Task: estimate the r²SCAN result for La3CuO6 in Cmc21.
Answer: cell volume V (Z = 4) 632.4 Å³ and volume per atom 15.81 Å³

Task: estimate the GGA-PBE result for Cr2NiP in I-4.
Answer: cell volume V (32 atoms) 361.6 Å³

Task: estimate the PET-OMat-S (machine-learned potential) result for zircon-type hafnium silicate.
Answer: cell volume V (Z = 4) 263.3 Å³

Q: What does r²SCAN give for Cu4ZrSnSe6 in Cm?
A: The cell volume V is 557.9 Å³ and the number of atoms in the cell is 24.

Task: estimate the PBE+D3(BJ) result for bismuth monotelluride in P-3m1.
Answer: cell volume V 404.1 Å³, number of atoms in the cell 12 and volume per atom 33.68 Å³

Task: estimate the r²SCAN result for Nb3S7 in P-6.
Answer: cell volume V (Z = 2) 447.8 Å³

Task: estimate the r²SCAN result for SrIr2Al5 in Immm.
Answer: cell volume V (Z = 2) 304.2 Å³

Task: estimate the PBE+D3(BJ) result for ZrSnS2Se2 in Pm.
Answer: cell volume V (6 atoms) 143.2 Å³ and volume per atom 23.87 Å³